{"compound": "rhombohedral BaMgAg2", "space_group": "R-3m", "method": "r2SCAN meta-GGA", "5p orbital population per Ba atom (occupied states)": 6.0, "EF-referenced center of mass of the occupied Ba 5p partial DOS [eV]": -14.33, "4d orbital population per Ag atom (occupied states)": 9.9, "EF-referenced center of mass of the occupied Ag 4d partial DOS [eV]": -5.13}